DFT results

- InNbF8 (indium niobium fluoride) (space group P-1): r2SCAN+rVV10 heat of formation -3.13 eV/atom
- CuGaHg2STe3 (space group Cm): HSEsol calculated electronic band gap 0.64 eV
- La2PdAl6 intermetallic, (10-10)-oriented slab, about 10 Å thick (on the ordered crystal's own axes), with Zn for the outermost Al: DFT (r2SCAN) calculated electronic band gap 0.00 eV
- RbLi2P (space group Pmmn): r2SCAN+rVV10 net spin moment 0.00 μ_B/atom
- CaO21P6Ta2 (space group C2/m): DFT (r2SCAN) mean Bader charge on calcium atoms 1.70 e, mean Bader charge on tantalum atoms 3.13 e, mean Bader charge on phosphorus atoms 3.91 e, mean Bader charge on oxygen atoms -1.49 e
- Mo5Pt3 intermetallic (space group Cmmm): DFT (PBEsol) volume per atom 15.0 Å3/atom
- C2H6N4S (space group C2/c): hybrid DFT (HSE06) calculated electronic band gap 4.24 eV
- VPt/germanium(100) interface: r2SCAN with HSE06 band edges (remark: this method failed its lab check) electron Schottky barrier 0.63 eV, hole Schottky barrier 0.02 eV
- hexagonal bismuth(III) phosphate (space group P3_121): hybrid DFT (HSE06) high-frequency dielectric constant 3.29, refraction index 1.81, birefringence 0.088, normal-incidence reflectance below the band gap 0.084, electronic contribution to the polarizability 9.48 Å³ per formula unit
- KBaFeO3 (potassium barium iron oxide) (space group Cmce): r2SCAN+U heat of formation -2.19 eV/atom
- Pm-3m TmTl(110) on Fm-3m TaN(100), fit 2: r2SCAN+rVV10 interfacial work of separation 2.04 J m⁻², shortest nearest-neighbor distance across the interface 2.27 Å, work function of TmTl minus that of TaN 0.737 eV
- AgSnF6 (silver tin fluoride) (space group P-1): DFT (r2SCAN) heat of formation -2.17 eV/atom
- zinc-blende ZnS: DFT (r2SCAN) (remark: signs depend on the cell's orientation) piezoelectric stress coefficient e14 0.13 C m⁻²; vs expt.: piezoelectric coefficient e14 0.15 C/m² (sphalerite, single crystal)
- tetragonal germania, N–Ga defect pair (N_{O}–Ga_{Ge}): hybrid DFT (HSE06) (remark: Ga_Ge–N_O(+4) may not be converged; N_O(+5) can rearrange into a lower defect; N_O(+5) may not be converged; the host may rearrange around N_O(+5)) association energy (positive = bound) for p-type limit, EF = Ev 3.17 eV
- Cl2O3SiSr2 (space group I4/m), (101) facet, a half-occupied layer of Cl termination above Sr, OCl, Sr, Cl, O, a half-occupied layer of Cl and SrSi, from the bulk band edges: DFT (r2SCAN) conduction band minimum below the vacuum level 1.89 eV
- TaMoW2 (space group Fm-3m): DFT (r2SCAN) Hill-averaged Poisson ratio 0.313, longitudinal wave speed cL in a polycrystal 5.167 km s⁻¹, aggregate shear-wave velocity VS 2.695 km s⁻¹, Debye temperature from elastic wave velocities 354.0 K
- SrLaRu2Ge2 (strontium lanthanum ruthenium germanide) (space group P4mm): DFT (r2SCAN) superconducting gap Δ 0.034 meV, London penetration depth λL 92 nm, coherence length 1200 nm, γ (with electron-phonon mass enhancement) 14 mJ/(K² mol of formula units), total DOS at the Fermi level (both spins) 0.73 per eV per atom, ωp 2.5 eV
- NSbZr3 (space group Cmcm): DFT (r2SCAN) magnitude of CQ(N) 0.732 MHz, frequency of the uppermost N NQR line 0.691 MHz
- KCu4F8 (potassium copper fluoride) (space group C2/m): r2SCAN+U Cu-3d N(EF) per eV per Cu atom 2.63, F-2p N(EF) per eV per F atom 0.26
- WMo2S6 (space group P-6m2): r2SCAN and r2SCAN+rVV10 (remark: signs depend on the cell's orientation) r22 (ionic) -0.05 pm/V
- BFe5Si2 (space group I4/mcm): r2SCAN+DMFT at 600 K with a fixed double counting spectral weight on magnetic ions normalised to the total at the poorer edge of the DMFT energy gap, assigned 0 if there is no gap or a broad band sets it 0.00 %
- Sc6NpO12 (scandium neptunium oxide) (space group R-3): DFT (r2SCAN) volume per atom 11.8 Å3/atom
- HfMoSn2S8 (hafnium molybdenum tin sulfide) (space group C2/m): optB88-vdW electronic density of states near the Fermi level (within about 0.4 eV) 0.464 states/eV per atom
- boron monoselenide (space group Fmm2): r2SCAN+rVV10 b-axis hole effective mass 0.26 m₀, effective mass of holes in the a direction 1.7 m₀, hole mass parallel to the c-axis 2.2 m₀